According to DFT-HSE06, a substitutional boron impurity at the aluminum site complexed with a substitutional beryllium impurity at the aluminum site in 2H-AlN has a total magnetisation (charge state 0) of 1 μB and a total magnetisation (charge state -1) of 0 μB.